Ti2CSb in R-3m by r²SCAN → real part of the dielectric constant at a wavelength of 633 nm -3.8, imaginary part of the dielectric function at 633 nm 20
TaNb6W in Amm2 by r²SCAN → real part of the dielectric constant at a wavelength of 633 nm -1.5, imaginary part of the dielectric function at 633 nm 19
CaNiAs2 in P4/nmm by r²SCAN → real part of the dielectric constant at a wavelength of 633 nm -8.9, imaginary part of the dielectric function at 633 nm 8.5
YRuIn in P-62m by r²SCAN → real part of the dielectric constant at a wavelength of 633 nm -6.3, imaginary part of the dielectric function at 633 nm 21
Mn3Co3Ga2 in Pmmm by r²SCAN → real part of the dielectric constant at a wavelength of 633 nm -1.6, imaginary part of the dielectric function at 633 nm 19
Zr6GaBi in Pm-3 by r²SCAN → real part of the dielectric constant at a wavelength of 633 nm -2.7, imaginary part of the dielectric function at 633 nm 21
La2RhPd in P21/m by r²SCAN → real part of the dielectric constant at a wavelength of 633 nm 5.1, imaginary part of the dielectric function at 633 nm 23
Cu5Te2Se2 in C2/m by r²SCAN → real part of the dielectric constant at a wavelength of 633 nm -0.80, imaginary part of the dielectric function at 633 nm 2.7
ScZr2NbO in P4/mmm by r²SCAN → real part of the dielectric constant at a wavelength of 633 nm -5.6, imaginary part of the dielectric function at 633 nm 23
SrGa2As2 in R-3m by r2SCAN+rVV10 → real part of the dielectric constant at a wavelength of 633 nm 17, imaginary part of the dielectric function at 633 nm 3.7
NiSiAsP2 in Cm by r²SCAN → real part of the dielectric constant at a wavelength of 633 nm 13, imaginary part of the dielectric function at 633 nm 14
MgHf2In3 in Cmmm by r²SCAN → real part of the dielectric constant at a wavelength of 633 nm 7.3, imaginary part of the dielectric function at 633 nm 23